DFT results

Within DFT (r2SCAN), KNiC2O6 (R-3, No. 148) is found to have a Curie temperature T_C of 43 K, a mean-field ordering temperature of 74 K, a Weiss temperature θ_W of 74 K and a magnon band width of 52 meV.
InCo6Y12 (Im-3, No. 204) was studied in DFT (r2SCAN), where its Curie temperature T_C equals 235 K, its mean-field ordering temperature equals 409 K and its Weiss temperature θ_W equals 409 K.
Within r2SCAN+U, CrPO4F (C2/c, No. 15) is found to have a Curie temperature T_C of 35 K, a mean-field ordering temperature of 50 K, a Weiss temperature θ_W of 50 K, a magnon band width of 25 meV, a spin wave stiffness parameter D_sw of 48 meV Å² and an exchange stiffness parameter of 0.47 pJ/m.
Within DFT (r2SCAN), Co2Sr2O5 (Cm, No. 8) is found to have a Curie temperature T_C of 452 K, a mean-field ordering temperature of 747 K, a Weiss temperature θ_W of -816 K and a magnon band width of 113 meV.